DFT results

| crystal | space group | method | result |
|---|---|---|---|
| Zn₃SSeTe | #8 | Stillinger-Weber (force field) | cell volume 285.1 Å³; number of formula units Z 2 |
| TiCu2 | Cmcm | MACE-MPA-0 (machine-learned potential) | cell volume (12 atoms) 161.6 Å³; volume per atom 13.47 Å³ |